formula; symmetry; functional; remark; result
CoNi3Be5; Cmmm; r2SCAN; -; "density 6.07 g/cm^3; energy relative to competing phases 7 meV atom⁻¹; cohesive energy 4.58 eV per atom; density of states at the Fermi level 0.24 per eV per atom"
Sr2Au3Bi; Fmmm; r2SCAN+rVV10; -; "density 9.94 g/cm^3; energy relative to competing phases 39 meV atom⁻¹; cohesive energy 3.70 eV per atom; density of states at the Fermi level 0.30 per eV per atom"
AgHf; P4/nmm, No. 129; r2SCAN; -; "density 12.37 g/cm^3; mean nearest-neighbour (NN) spacing 2.877 Å; lattice parameter a 3.419 Å; lattice parameter c 6.578 Å; average nearest-neighbor distance around Hf (CN = 12) 3.098 Å"
Mg6HgTe7; I-4m2, No. 119; r2SCAN; -; "density 4.329 g/cm^3; mean nearest-neighbour (NN) spacing 2.800 Å; lattice parameter a 4.587 Å; lattice parameter c 45.19 Å; average Mg-site bond length (4 nearest neighbors) 2.798 Å"
Pt3V12As; Pmmm, No. 47; r2SCAN; -; density 9.73 g/cm^3
amorphous Ge11In11Te78; -; r2SCAN+rVV10; a learned potential made the glass; "density 5.639 g/cm^3; Young's modulus E 20.830 GPa; average coordination number Z 2.698; bond length (mean) 2.792 Å; formation energy -0.027 eV per atom"
SnAg2Te2; C2/c, No. 15; r2SCAN+rVV10; -; density 6.86 g/cm^3
CdBeGe2As4; I-4, No. 82; r2SCAN+rVV10; -; "density 5.30 g/cm^3; energy relative to competing phases 38 meV atom⁻¹; cohesive energy 3.35 eV per atom"